First-principles data

(101)-oriented Cu$_3$Zr$_4$ surface (space group I4/mmm, no. 139), film thickness 12.7 Å by r2SCAN => surface energy 2.08 J/m2